Crystal & Symmetry & Method & Result \\
\hline
Sr$_4$PdGa$_3$ & Pmm2, #25 & DFT-r2SCAN & imaginary part of the dielectric constant due to interband transitions at 3 eV 6.5; imaginary part of the dielectric constant due to interband transitions at 5 eV 4.0 \\
CaPd6Au6 & Immm & DFT-r2SCAN & imaginary part of the dielectric constant due to interband transitions at 3 eV 10; imaginary part of the dielectric constant due to interband transitions at 5 eV 5.1 \\
Co$_2$CuGe & I4/mmm, #139 & DFT-r2SCAN & imaginary part of the dielectric constant due to interband transitions at 3 eV 11; imaginary part of the dielectric constant due to interband transitions at 5 eV 8.5 \\
Zr$_2$Ti$_3$Ru & R$\bar{3}$m, #166 & DFT-r2SCAN & imaginary part of the dielectric constant due to interband transitions at 0.5 eV 115; imaginary part of the dielectric constant due to interband transitions at 0.75 eV 68; imaginary part of the dielectric constant due to interband transitions at 1 eV 38; imaginary part of the dielectric constant due to interband transitions at 1.25 eV 32; imaginary part of the dielectric constant due to interband transitions at 1.5 eV 31; imaginary part of the dielectric constant due to interband transitions at 2 eV 27 \\